First-principles data

[PBEsol] AgAl3 in P4/mmm: bulk modulus K = 93 GPa
[r²SCAN+rVV10] Mg5BaP4 in P2_1/m: cell volume per atom = 22.3 Å³/atom
[r²SCAN] CsReO4 in Pnma: calculated density = 5.16 g/cm^3, E_compound − E_competing phases = -202 meV atom⁻¹, cohesive energy = 5.32 eV per atom; vs experiment: density 4.99 g/cm³ (orthorhombic H0_4)
[PET-OMAD-S (machine-learned potential)] ordered Ga0.5In0.5Sb in P3m1: lowest q = 0 optical phonon frequency ν_opt (minus sign if imaginary) = 33.92 cm-1
[r²SCAN] BeMgSrSb2 in P3m1: cell volume per atom = 27.4 Å³/atom
[r²SCAN] Sr2ScOsO6 in P-1: saturation magnetization = 0.00 T, energy gain of the FM state over the most stable alternative spin configuration = -86 meV per magnetic atom
[r²SCAN] ScHgRbSe3 in Cmcm: clamped-ion dielectric permittivity ε(∞) = 6.44
[LDA] RuW3 in Pm-3m: average DOS within approximately ±0.2 eV of the Fermi level = 0.946 states/eV per atom, ⟨vF⟩ = 6.069 10⁵ m/s